Computed values

Formula & Space group & Theory & Elastic stiffness coefficient c$_{12}$ [GPa] & Elastic stiffness coefficient c$_{13}$ [GPa] & Elastic stiffness coefficient c$_{33}$ [GPa] & Elastic stiffness coefficient c$_{44}$ [GPa] & Largest atomic spin magnetic moment [Bohr magnetons] & MCA energy (positive for easy-axis anisotropy) [meV per atom] \\
\hline
Mn-Ag-Ga compound MnAgGa$_{2}$ & No. 123 & PBEsol & 46.27 & 84.82 & 149.2 & 8.23 & 2.182 & 0.066 \\